KPo2 (space group #227) was studied in DFT (r2SCAN), where its magnetic moment per formula unit equals 0.00 μB.
Within DFT (LDA), HfZr2VS8 (space group #21) (remark: another spin order may be lower) is found to have a magnetic moment per formula unit of 0.94 μB.
Within r2SCAN+rVV10, BaMg2Bi2 (space group P-3m1) is found to have a magnetic moment per formula unit of 0.00 μB.
Co2Ir4GaAl (space group #123) was studied in DFT-PBEsol (remark: another spin order may be lower), where its magnetic moment equals 5.56 μB per formula unit.
Within r2SCAN+U, MnTiO4 (space group #13) is found to have a magnetic moment of 0.00 μB per formula unit.
Within DFT (r2SCAN), Hf4Cr4Si7 (space group I4/mmm) is found to have a magnetic moment of 0.00 μB per formula unit.
Within DFT (r2SCAN), VCrMn4Co6B6 (space group #25) is found to have a net moment per formula unit of 19.47 μB.
Na3Li3CoO4 (space group #186) was studied in PBE+U (remark: another spin order may be lower), where its magnetic moment equals 3.00 μB/formula unit.
Within DFT-PBEsol, Cs2SrMnI4Br2 (space group I4/mmm) (remark: another spin order may be lower) is found to have a total spin moment of 5.0 μB per formula unit.
MnPd2Ga (space group #139) was studied in v2-sregTM, where its magnetic moment equals 4.12 μB/formula unit.
CrVS3 (space group #148) was studied in DFT (r2SCAN), where its total magnetic moment equals 0.00 μB/formula unit.
Co2Pd7 (space group #162) was studied in PBEsol+SOC (remark: another spin order may be lower), where its total spin moment per formula unit equals 6.45 μB.
MnFe5Si4 (space group #12) was studied in DFT (r2SCAN), where its total magnetic moment equals 0.00 μB/formula unit.
Bi2SnTe4 (space group #166) was studied in r2SCAN+rVV10, where its total spin moment equals 0.00 μB per formula unit.
Within r2SCAN+rVV10, CsNaSnSe2 (space group Pnma) is found to have a net moment per formula unit of 0.00 μB.
Cr3FeAl4 (space group #123) was studied in DFT-PBEsol (remark: not the ground state), where its net moment equals 8.5 μB/formula unit.
RbFeBr4 (space group #123) was studied in LDA+U, where its magnetic moment equals 0.00 μB/formula unit.
Within r2SCAN+rVV10, MgTaSbO6 (space group #33) is found to have a total magnetic moment of 0.00 μB per formula unit.
Within r2SCAN-L, full-Heusler FeCo2Si is found to have a magnetic moment of 5.64 μB per formula unit.
Within DFT (r2SCAN), Si5As2P2H8 (space group C2) is found to have a magnetic moment of 0.00 μB/formula unit.
FrCuGaF6 (space group #74) was studied in DFT (r2SCAN), where its M_tot per f.u. equals 0.00 Bohr magnetons.
Pr4O4Se3 (space group #38) was studied in DFT-PBE (remark: 4f moments left out), where its total magnetic moment equals 0.00 μB per formula unit.
Within r2SCAN+rVV10, RuP2O6 (space group #15) is found to have a magnetic moment of 0.00 μB/formula unit.
Ti4TaIr3 (space group #229) was studied in DFT (r2SCAN), where its total spin moment per formula unit equals 0.00 μB.